{"formula": "Y0.5Bi0.5ScO3/K0.5Na0.5NbO3 interface, coherently strained to (001)-oriented K0.5Na0.5NbO3", "xc": "a dielectric-dependent hybrid with spin–orbit coupling", "remark": "this method failed a lab check: barrier for electrons", "Ec(K0.5Na0.5NbO3) - Ec(Y0.5Bi0.5ScO3) [eV]": -2.140}
{"formula": "Ir2La2P3Pt2", "sg": "I-4m2, #119", "xc": "r2SCAN meta-GGA", "real part of the dielectric function at 633 nm": 6.3, "imaginary part of the relative permittivity at 633 nm": 15}
{"formula": "CCu3Zr3", "sg": "Fd-3m, #227", "xc": "r2SCAN meta-GGA", "density ρ [g/cc]": 7.41, "formation energy with respect to competing phases [meV/atom]": 31, "cohesive energy [eV/atom]": 5.60, "electronic density of states at the Fermi level N(EF) [per eV per atom]": 0.63}
{"formula": "CoIn3Ti4", "sg": "P4/mmm, #123", "xc": "r2SCAN meta-GGA", "electric field gradient Vzz at Co [×10²¹ V/m²]": -1.82, "electric field gradient asymmetry η at the cobalt nucleus": 0.64, "magnitude of the Co quadrupole coupling constant [MHz]": 18.5, "highest-frequency Co NQR line [MHz]": 3.79}
{"formula": "OSn", "sg": "Pmn21, #31", "experiment": "OSn (P4/nmm): band gap 0.7 eV (indirect, optical absorption)", "xc": "HSE06 hybrid DFT", "calculated Eg [eV]": 2.1}
{"formula": "Ba4Bi5Ge2", "sg": "P2/m, #10", "xc": "r2SCAN+rVV10", "wavelength of the dip in R(λ) [nm]": 720, "reflectivity at the bottom of the spectral dip [%]": 42}
{"formula": "Ag3BaSi", "sg": "R3m, #160", "xc": "BEEF-vdW", "E_f [eV/atom]": -0.2}
{"formula": "Au2BiCl6Tl", "sg": "R-3, #148", "xc": "SG4", "direction-averaged hole mass mh (harmonic mean) [m_e]": 1.818}
{"formula": "HgS4Se2Zn5", "sg": "P3m1, #156", "xc": "HSE06 hybrid DFT", "E_f [eV/atom]": -0.8}
{"formula": "AlCoIrNi", "sg": "Pmmm, #47", "xc": "DFT (PBEsol)", "density ρ [g/cc]": 11.66, "average nearest-neighbour interatomic distance [Å]": 2.559, "cell length a [Å]": 3.583, "lattice parameter b [Å]": 3.654, "c lattice constant [Å]": 3.663, "mean distance d_avg of the 12 nearest atoms from the Ir site [Å]": 2.569}
{"formula": "AgAs2Ga3Se2", "sg": "P-4m2, #115", "case": "at T = 300 K", "xc": "r2SCAN meta-GGA", "ω at 50% κph accumulation (100 nm grains) [cm-1]": 73, "ω at 90% κph accumulation (100 nm grains) [cm-1]": 181}
{"formula": "D022 TaPd3", "sg": "I4/mmm", "case": "(111) surface", "xc": "r2SCAN meta-GGA", "E_surf [J/m^2]": 2.2}